A (110) slab of Sc-Ir-Ga compound ScIrGa₂ (about 8 Å thick (on the ordered crystal's own axes), with Hf for the outermost Sc) was studied in DFT (LDA), where its vacuum work function equals 4.0 eV.

Within r²SCAN+rVV10, the (001) surface plane of copper tin antimonide (CuSn₂Sb₃) [No. 9] (outermost layer Sb, subsurface 2 Sb) is found to have a vacuum work function of 5.2 eV.

The (100) surface plane of barium calcium antimonide (BaCaSb) [No. 129] (9.9 Å film) was studied in DFT-r2SCAN, where its vacuum work function equals 2.7 eV.

Within DFT-r2SCAN, the (101) surface plane of Nb-Rh compound NbRh [No. 123] (outermost layer NbRh, subsurface NbRh) is found to have a vacuum work function of 4.5 eV.

Within DFT-r2SCAN, the (312̄) surface plane of yttrium aluminum carbide (Y₅Al₃C₄) [No. 12] is found to have a vacuum work function of 3.5 eV.

The (100) surface plane of strontium ruthenium germanide (SrRuGe₃) [No. 107] (8.9 Å film) was studied in vdW-DF-cx, where its vacuum work function equals 3.5 eV.

Within DFT-r2SCAN, the (303̄2) surface plane of Dy-Ni-Tl compound DyNiTl [No. 189] (no spin) is found to have a vacuum work function of 3.6 eV.

Within DFT-r2SCAN, skutterudite PrFe₄Sb₁₂(111) (outermost layer 3 Sb (out of PrSb₆), subsurface 3 Sb) is found to have a vacuum work function of 4.6 eV.

SbI₄(100) [No. 215] was studied in r²SCAN+rVV10, where its vacuum work function equals 5.6 eV.

Within DFT-PBEsol, the (021) surface of ZrGeSi [Cmcm] is found to have a vacuum work function of 4.7 eV.

The (001) surface plane of Ni-Al compound Ni₅Al₃ [No. 65] (outermost layer Ni₂Al₂, subsurface Ni₃Al) was studied in DFT-r2SCAN, where its vacuum work function equals 4.8 eV.

Within DFT-r2SCAN, the (10-10) surface of SrMgAg2In2 [P-3m1] (12.3 Å film) is found to have a vacuum work function of 4.2 eV.

The (111̄) surface plane of cesium platinum phosphide (CsPt₂P₂) [No. 12] was studied in DFT-r2SCAN, where its vacuum work function equals 3.2 eV.

Within r²SCAN+D4, the (0001) surface plane of terbium gallium iodide (TbGaI) [No. 164] is found to have a vacuum work function of 4.2 eV.

Within DFT-r2SCAN, the (311) surface of ScMg2Pt [Fm-3m] is found to have a vacuum work function of 3.3 eV.

Within DFT-r2SCAN, fcc Fe₂₃B₆(111) is found to have a vacuum work function of 4.1 eV.